YFe3(BO3)4 [P3121]; r2SCAN+U; bulk modulus 164 GPa
In<sub>2</sub>Pt<sub>3</sub>Sr [P6/mmm, #191]; r2SCAN; bulk modulus 119 GPa
Ca<sub>4</sub>InP<sub>2</sub>Sn [Amm2, #38]; r2SCAN+rVV10; bulk modulus 36 GPa
CoAuTe4 [P2/m]; r2SCAN+rVV10; bulk modulus 41 GPa
O<sub>8</sub>Pd<sub>6</sub>Y [Fm-3m, #225]; r2SCAN; bulk modulus 157 GPa
AlGa<sub>3</sub>P<sub>4</sub> [I-42m, #121]; r2SCAN+rVV10; bulk modulus 91 GPa
Ba<sub>2</sub>KO<sub>5</sub>P [I4/mcm, #140]; r2SCAN; bulk modulus 65 GPa
Cu6ScO8 [Fm-3m]; r2SCAN+U; bulk modulus 149 GPa
Sc3Cu4Ge2 [P-62m]; r2SCAN; bulk modulus 114 GPa
NSc<sub>6</sub>Zr<sub>2</sub> [C2/c, #15]; r2SCAN; bulk modulus 75 GPa
TiZn4 [Imma]; r2SCAN; bulk modulus 107 GPa
SSe<sub>2</sub>Y<sub>6</sub> [P2<sub>1</sub>/c, #14]; r2SCAN; bulk modulus 63 GPa